Computed values

orthorhombic Nb2VS4 (Pmma) was studied in r²SCAN, where its volume of the conventional unit cell equals 241.5 Å³ and its number of atoms in the cell equals 14.